First-principles data

## C11H15N3O3 (P21)
HSE06 results
calculated E_g (direct): 2.81 eV
calculated electronic band gap E_g with SOC included: 2.79 eV

## Mn(NH3)2F2 (C2/m)
r²SCAN+U+rVV10 results
calculated E_g (direct): 3.72 eV

## Fr2KMoCl6 (Fm-3m)
HSE06 results
calculated E_g (direct): 3.75 eV

## AuTa3O8 (Ibam)
HSE06 results
calculated E_g (direct): 2.70 eV

## C24H40N2O4 (P-1, no. 2)
HSE06 results
calculated E_g (direct): 4.89 eV
calculated electronic band gap E_g with SOC included: 4.89 eV

## Ac2H4Se (R-3m, no. 166)
HSE06 results
calculated E_g (direct): 3.55 eV
calculated electronic band gap E_g with SOC included: 3.55 eV
calculated direct band gap with SOC: 3.55 eV

## MgAlIrS4 (Imma, no. 74)
HSE06 results
calculated E_g (direct): 2.64 eV
calculated electronic band gap E_g with SOC included: 2.46 eV

## Ge2SiAs3 (C2/m, no. 12)
r²SCAN+rVV10 results
calculated E_g (direct): 1.06 eV

## Te3Br (P-1, no. 2)
HSE06 results
calculated E_g (direct): 1.35 eV
calculated electronic band gap E_g with SOC included: 1.13 eV
calculated direct band gap with SOC: 1.23 eV

## Li3ScAs2 (P-3m1, no. 164)
HSE06 results
calculated E_g (direct): 1.35 eV
calculated electronic band gap E_g with SOC included: 0.24 eV
calculated direct band gap with SOC: 1.30 eV

## NaBaBr3 (Pnma, no. 62)
r2SCAN results
calculated E_g (direct): 5.25 eV

## cubic Zn2Ti3O8
GW (G0W0 from r²SCAN) results
calculated E_g (direct): 4.75 eV
Z factor at the valence band edge: 0.75
Z_CBM: 0.76
calculated electronic band gap E_g with SOC included: 4.71 eV
calculated direct band gap with SOC: 4.75 eV

## Pb2GdAl3O8 (Pn-3m, no. 224)
HSE06 results
calculated E_g (direct): 4.37 eV
calculated electronic band gap E_g with SOC included: 3.55 eV

## KFePO4 (P21/c, no. 14)
HSE06 results
calculated E_g (direct): 3.75 eV

## SiTe2 (P21/c, no. 14)
HSE06 results
calculated E_g (direct): 1.53 eV

## CsLiPuO3 (P21/m, no. 11)
HSE06 results
calculated E_g (direct): 2.90 eV